Calculated properties

1. Ag2CdGeSe4 in No. 82: HSE06 calculated smallest direct gap 1.16 eV
2. BaPb2F6 in No. 164: PBE0 calculated smallest direct gap 6.88 eV, density 6.71 g/cm³, formation energy with respect to competing phases 4 meV/atom
3. K2Li2TiSe4 in Ibam: HSE06 calculated smallest direct gap 2.83 eV
4. AgCSO3F3 in R3: HSE06 calculated smallest direct gap 5.95 eV
5. BaSrS2 in R-3m: HSEsol calculated smallest direct gap 3.36 eV, density 4.11 g/cm³, formation energy with respect to competing phases 13 meV/atom
6. AgAsS2 in No. 9: HSE06 calculated smallest direct gap 1.40 eV [measured: AgAsS2 (phase not stated): smallest direct gap = 2.14 eV (293 K, photoconductivity spectral maximum)]
7. CuI in No. 156: HSE06 calculated smallest direct gap 1.52 eV [measured: CuI (F-43m): band gap = 3.1 eV (approximate value)]
8. Na3FeO4 in No. 4: PBE calculated smallest direct gap 0.35 eV